When electrons in Ag1 O6 Tl1 V2 (space group No. 15) is calculated with HSE06+SOC (remark: The electrons are so heavy that they may hop rather than move in bands, which the calculation assumes), the Seebeck coefficient (1e+18 cm⁻³ doping, 600 K) is -826 μV K⁻¹, the Seebeck coefficient (1e+19 cm⁻³ doping, 600 K) is -627 μV K⁻¹, the Seebeck coefficient (1e+20 cm⁻³ doping, 600 K) is -429 μV K⁻¹ and the Seebeck coefficient (1e+21 cm⁻³ doping, 600 K) is -229 μV K⁻¹. When electrons in Ba1 Ca1 O4 (space group No. 2) is calculated with r²SCAN+SOC, the Seebeck coefficient (1e+18 cm⁻³ doping, 600 K) is -582 μV K⁻¹, the Seebeck coefficient (1e+19 cm⁻³ doping, 600 K) is -385 μV K⁻¹, the Seebeck coefficient (1e+20 cm⁻³ doping, 600 K) is -200 μV K⁻¹ and the Seebeck coefficient (1e+21 cm⁻³ doping, 600 K) is -70 μV K⁻¹. We ran HSE06+SOC on holes in epsilon-indium monoselenide and found that its Seebeck coefficient (1e+18 cm⁻³ doping, 600 K) is 511 μV K⁻¹, its Seebeck coefficient (1e+19 cm⁻³ doping, 600 K) is 315 μV K⁻¹ and its Seebeck coefficient (1e+20 cm⁻³ doping, 600 K) is 136 μV K⁻¹.